Calculated properties

[strained cells' levels (r²SCAN, without spin-orbit coupling)] tetragonal ordered Mg0.5Hg0.5Se in #122, temperature: 300, bands: hse06, carriers: holes, doping: 19: hole deformation potential = 0.9 eV
[r2SCAN] rhombohedral SrCuAu4Ga2 in #166 (remark: metallic, and in good metals electrons carry most of the heat): Pugh's ratio B/G = 3.79, longitudinal elastic wave velocity (v_l) = 3.07 km/s, transverse sound velocity = 1.36 km/s, average speed of sound = 1.53 km/s, T_D = 169 K, minimal lattice thermal conductivity (k_min) = 0.44 W m⁻¹ K⁻¹
[r2SCAN] hexagonal SrY3Ru in #194: orbital-resolved DOS at E_F for Sr 4d (eV⁻¹ per Sr atom) = 0.61, orbital-resolved DOS at E_F for Y 4d (eV⁻¹ per Y atom) = 0.65, orbital-resolved DOS at E_F for Ru 4d (eV⁻¹ per Ru atom) = 0.18
[r²SCAN+rVV10] Ti3Al(10-10) (P63/mmc)/Al2O3(100) (C2/m): closest atomic contact across the interface = 2.07 Å, interfacial dipole energy = 0.268 eV
[r²SCAN+rVV10] rhombohedral ordered CaI0.5Br1.5 in #166: cell volume per atom = 35 Å³/atom
[r2SCAN] rhombohedral ordered AlP0.5As0.5 in #166, +0.8% biaxial strain parallel to (0001): cell volume per atom = 17 Å³/atom
[r2SCAN] ilmenite-type magnesium titanate, Mg-site Ba, 1 out of 14: energy of substitution = 2.1 eV
[r2SCAN] monoclinic ScNi3P2 in #12: bulk modulus K = 182 GPa
[MS-B86bl] tetragonal WTiGeSi3 in #123: E_f = -0.3 eV per atom
[r²SCAN and HSE06] monoclinic CuMnGaS3 in #8: peak electromechanical coupling k² of the shear thickness mode = 0.9 %, maximum e_31,f = 0.19 C m⁻², highest figure of merit for piezoelectric energy harvesting = 0.48 GPa
[ensemble Monte Carlo (on r²SCAN's valleys corrected by HSE06)] orthorhombic In4Al3P7 in #44, bands: hse06, direction: fastest, kelvin: 300, field: 100, length: 50: peak electron drift velocity = 0.98 10⁷ cm/s, field required for 90% of maximum electron velocity = 48 kV/cm, percentage fall in electron velocity from its maximum on doubling the field = 7 %, drift velocity of electrons in an electric field of 100 kV/cm = 0.98 10⁷ cm/s, average carrier energy for electrons under a 100 kV/cm applied field = 0.145 eV, mean electron velocity over the first 50 nm of travel (E = 100 kV/cm) = 1.08 10⁷ cm/s
[r2SCAN] monoclinic Co2Pt in #12: cell volume per atom = 13 Å³/atom
[r2SCAN] rhombohedral sodium hexafluoroniobate in #148: hole effective mass m_h* in the (001) plane = 14 m₀, m_h* (∥ c) = 14 m₀
[r²SCAN+U ΔSCF, scaled to measurement] monoclinic NaYBr4 in #13: est. first 4f-to-5d transition energy of Ce(III) in absorption = 3.53 eV
[OFR2] monoclinic Mo2Cr2C3 in #12, keeping the Ti2Cr2C3 lattice: mean density of states in a window of roughly ±0.2 eV centred on E_F = 0.678 states/eV per atom
[MACE-MPA-0 (machine-learned potential)] IrPdCuAl in F-43m, +0.5% uniaxial strain along [110]: cell volume per atom = 14 Å³/atom
[r²SCAN+rVV10] K2CuMgCl5 in Cmc21: mean Bader atomic volume of potassium = 19.9 Å³, mean Bader atomic volume of copper = 15.6 Å³, mean Bader atomic volume of magnesium = 5.7 Å³, mean Bader atomic volume of chlorine = 30.5 Å³
[HISS] rhombohedral ScRh4In3 in #166: cell volume per atom = 16 Å³/atom
[Boltzmann equation in PET-MAD, on a structure that the potential relaxed and DFT didn't] cubic MgSc2O4 in #227, temperature: 300: average lattice thermal conductivity at 300 K from the Boltzmann transport equation with a machine-learned potential = 23.09 W m⁻¹ K⁻¹, BTE-calculated κ_latt in the direction of easiest heat flow at 300 K (ML interatomic potential) = 23.09 W m⁻¹ K⁻¹, smallest eigenvalue of κ_lat (ML potential, phonon BTE, T = 300 K) = 23.09 W m⁻¹ K⁻¹, max-to-min anisotropy ratio of the phonon thermal conductivity at 300 K from BTE calculations with a machine-learned force field = 1.00, mean lattice contribution to the thermal conductivity at 300 K with all elements monoisotopic (Boltzmann equation, machine-learnt potential) = 23.27 W m⁻¹ K⁻¹, MLIP-predicted mean relative line width of the phonon modes at 300 K from the Peierls-Boltzmann equation = 1.03 %
[r²SCAN+rVV10] monoclinic Th(SO4)2·9H2O in #11: magnitude of C_Q(S) = 1.93 MHz, maximum sulfur nuclear quadrupole resonance (NQR) frequency = 1.02 MHz
[r²SCAN+rVV10] Lu2Ti2O7(100) (Fd-3m)/TaON(100) (P21/c): interfacial work of separation = 1.54 J m⁻², closest atomic contact across the interface = 1.92 Å, interfacial dipole energy = -0.473 eV
[r2SCAN] TaFeRu2 in P4/mmm: tantalum electric field gradient (V_zz) = 5.20 ×10²¹ V/m², Ta quadrupolar asymmetry parameter η_Q = 0.00, magnitude of C_Q(Ta) = 399 MHz, maximum tantalum nuclear quadrupole resonance (NQR) frequency = 85.5 MHz, iron electric field gradient (V_zz) = -0.91 ×10²¹ V/m², Fe quadrupolar asymmetry parameter η_Q = 0.00
[SevenNet-l3i5 (machine-learned potential)] tetragonal Y4CGa2 in #139 (remark: doubtful: it relaxed to a cell whose proportions differ from the given one's by over 8%): polycrystalline shear modulus in the Voigt-Reuss-Hill approximation = 27.68 GPa, Hill-averaged Young's modulus = 73.09 GPa, single-crystal elastic constant C11 = 138.1 GPa, single-crystal elastic constant C12 = 27.55 GPa, single-crystal elastic constant C13 = 37.38 GPa, single-crystal elastic constant C33 = 128.8 GPa
[r²SCAN+rVV10] CaS(100) (Fm-3m)/WS2(0001) (P63/mmc): interfacial work of separation = 0.339 J m⁻², closest atomic contact across the interface = 3.48 Å, interfacial dipole energy = -0.0147 eV